Calculated properties

sodium lithium aluminum telluride (NaLiAl2Te4) (I-4, No. 82), carriers: holes by full matrix elements in PBEsol, on HSE06's bands → μh from full matrix elements 69 cm²/Vs